Within PBE+U, Ba3YNiO6 (R-3c) is found to have a cell volume V (hexagonal axes) of 1071 Å³ and a number of atoms in the cell of 66. In3AlP2Sb2 (Cm) was studied in PET-OMAD-S (machine-learned potential), where its unit cell volume equals 450.6 Å³ and its number of formula units Z equals 2. Within MEAM (force field), MnFe2Co2Ni7 (Pmmm) is found to have a cell volume V of 135.1 Å³ and a number of formula units Z of 1. SrB2S4 (Cccm) was studied in revPBE0, where its cell volume equals 564.1 Å³ and its number of atoms in the cell equals 28. ordered HfS0.5SeTe0.5 (P3m1) was studied in PBE+D3(BJ), where its volume of the conventional unit cell equals 147.2 Å³ and its number of atoms in the cell equals 6. Within rVV10, GeH3BCl5NSi (P21/m) is found to have a conventional cell volume of 467.3 Å³, a number of formula units Z of 2 and a volume per atom of 19.47 Å³. DyGa3 (R-3m) was studied in r2SCAN, where its cell volume (hexagonal axes, 48 atoms) equals 906.7 Å³. Within MACE-MPA-0 (machine-learned potential), CuBiO2 (P6_3/mmc) is found to have a cell volume (8 atoms) of 139.2 Å³ and a volume per atom of 17.40 Å³. Within HSE06, ordered IrRhZnAl0.5In0.5 (P-42m) is found to have a cell volume V of 227.0 Å³ and a number of atoms in the cell of 16. CeRu2Si2 (I4/mmm) was studied in vdW-DF2, where its conventional cell volume (10 atoms) equals 186.3 Å³. Within PBEsol, TaAl (P4/nmm) is found to have a unit cell volume of 68.02 Å³ and a number of atoms in the cell of 4. Within PBEsol, Pb2ZnS2Se (P3m1) is found to have a cell volume (6 atoms) of 138.2 Å³.